DFT results

tetragonal CuMoHf<sub>2</sub> [P4/mmm, No. 123] by HSE06 -> volume 17.9 Å³/atom
MgZnTe2 [P-4m2], holes by r2SCAN + SOC -> Seebeck coefficient at 300 K (doping 1e+18 per cm³) 500 μV/K, Seebeck coefficient at 300 K (doping 1e+19 per cm³) 306 μV/K, Seebeck coefficient at 300 K (doping 1e+20 per cm³) 134 μV/K, Seebeck coefficient at 300 K (doping 1e+21 per cm³) 39 μV/K